Computed values

VNiSi (F4̄3m, No. 216) by PBE → unit cell volume (12 atoms) 164.7 Å³
Sr₃LaNi₈ (R3m, No. 160) by PBEsol → unit cell volume (hexagonal axes, Z = 3) 576.7 Å³
CaYb(CN₂)I₂ (Cm, No. 8) by r2SCAN+rVV10 → unit cell volume 350.8 Å³, number of atoms in the cell 14, volume per atom 25.06 Å³
MgLuPdAg (F4̄3m, No. 216) by PBEsol → unit cell volume (16 atoms) 299.2 Å³
BaSr₂Pd₆Sn₃ (C2/m, No. 12) by PBEsol → unit cell volume 574.7 Å³, number of formula units Z 2
Mg₅Rh₂ (R3̄m, No. 166) by r2SCAN → unit cell volume (hexagonal axes, 21 atoms) 362.7 Å³, volume per atom 17.27 Å³
ordered AlP₀.₅As₀.₅ (P3m1, No. 156) by GFN1-xTB (tight binding) → unit cell volume (4 atoms) 85.79 Å³
Sc2Se2Te (Immm) by PBEsol → unit cell volume (Z = 2) 258.0 Å³, volume per atom 25.80 Å³